Calculated properties

rhombohedral Ag5Fe3O8 (R-3m)
functional: r²SCAN+U
magnetic moment: 0.00 μB/formula unit

tetragonal CrMoN2 (P4/mmm)
functional: LDA
remark: another spin order may be lower
magnetic moment: 2.01 μB/formula unit

monoclinic Rb3K2IrO6 (C2/m)
functional: r2SCAN
magnetic moment: 2.00 μB/formula unit

BaTh2Au3Si3 (P-6m2)
functional: PBE
magnetic moment: 0.00 μB/formula unit

tetragonal Zr4WN4 (I4/m)
functional: r2SCAN
magnetic moment: 0.00 μB/formula unit

inverse spinel magnesium indium oxide (Imma)
functional: r2SCAN
magnetic moment: 0.00 μB/formula unit

tetragonal GaHf2AsSeS (P-4m2)
functional: r2SCAN
magnetic moment: 0.00 μB/formula unit

triclinic Ca3Co16GaO32 (P1)
functional: r²SCAN+U
magnetic moment: 0.00 μB/formula unit

orthorhombic VAu2 (Cmcm)
functional: AM05
remark: in its own antiferromagnetic order
magnetic moment: 0.00 μB/formula unit

cubic Hf3P4 (I-43d)
functional: r2SCAN
magnetic moment: 0.00 μB/formula unit

trigonal AuGeNbO5 (P3)
functional: r2SCAN
magnetic moment: 0.00 μB/formula unit

orthorhombic Ni2Cu (Immm)
functional: PBEsol+SOC
magnetic moment: 0.88 μB/formula unit

monazite europium(III) phosphate
functional: BEEF-vdW
magnetic moment: 6.0 μB/formula unit

monoclinic BiTiO3Br (C2/m)
functional: optB86b-vdW
magnetic moment: 0.00 μB/formula unit

orthorhombic Sr2(VO)3(SeO3)5 (Pnma)
functional: r²SCAN+U
remark: in its own antiferromagnetic order
magnetic moment: 0.00 μB/formula unit

tetragonal MnPt5Ga4 (P4/mmm)
functional: HSEsol
remark: another spin order may be lower
magnetic moment: 4.57 μB/formula unit